First-principles data

double perovskite Ba2MnWO6 by r²SCAN (remark: not the ground state) -> magnetic moment 5.0 μB/formula unit
Ta2CuH3 [P4/nmm] by r²SCAN -> magnetic moment 0.00 μB/formula unit
Si(O2)2 [I4_1/amd] by r²SCAN -> magnetic moment 0.00 μB/formula unit
AlB2-type ScB2 by GGA-PBE -> magnetic moment 0.00 μB/formula unit